With DFT-r2SCAN, we obtain for tetragonal CrNb₂Pt₉ (#123) a μ0M of 0.27 T and a spin polarisation P(EF) of 36 %.
Calculations on orthorhombic IrSn₈Sr₄ (#25) with DFT-r2SCAN yield a minimum iridium–tin bond distance d_min of 2.61 Å, a distance between nearest tin atoms of 2.96 Å and a minimum strontium–tin bond distance d_min of 3.35 Å.
With r2SCAN + SOC, we obtain for electrons in the conduction band of rhombohedral potassium niobate (#160) a maximum S²σ/τ at 300 K for abs(S) ≥ 100 μV/K of 20 ×10¹⁰ W/(m K² s).
With DFT-r2SCAN, we obtain for orthorhombic LuNi (#62) a DOS at the Fermi level of 0.58 per eV per atom.